DFT results

compound	space group	functional	result
Ni₂TlSe₂	No. 139	DFT-PBE	unit cell volume 209.5 Å³; number of formula units Z 2; volume per atom 20.95 Å³
InGa7Te2Se6	P3m1	HSE06+D3	unit-cell volume (16 atoms) 434.5 Å³
HfAuAl	P-6m2	MACE-MPA-0 (machine-learned potential)	unit-cell volume (3 atoms) 54.60 Å³
MnP-type NiSi	Pnma	DFT-PBE	cell volume (8 atoms) 97.79 Å³; volume per atom 12.22 Å³
ScVAsSe₂	No. 10	r2SCAN+rVV10	cell volume 1671 Å³; number of formula units Z 16
LiYSe₂	No. 123	DFT-PBEsol	cell volume (Z = 1) 89.18 Å³; volume per atom 22.30 Å³
Zr₂Au₂In	No. 136	MACE-MPA-0 (machine-learned potential)	volume of the unit cell (Z = 4) 417.4 Å³; volume per atom 20.87 Å³
Zr₃N₄ (zirconium(IV) nitride)	No. 12	DFT-r2SCAN	unit-cell volume (Z = 2) 190.3 Å³; volume per atom 13.59 Å³
MgIn₂Se₄ (magnesium indium selenide)	No. 111	DFT-r2SCAN	cell volume (7 atoms) 200.2 Å³
ScNi₃B₂	No. 74	DFT-r2SCAN	volume of the conventional unit cell (Z = 4) 243.6 Å³
CaY2AlO	P4/mmm	DFT-PBEsol	unit-cell volume (Z = 1) 103.4 Å³
Hf₃ZrGe₄	No. 8	PET-OMAD-S (machine-learned potential)	unit cell volume 288.0 Å³; number of formula units Z 2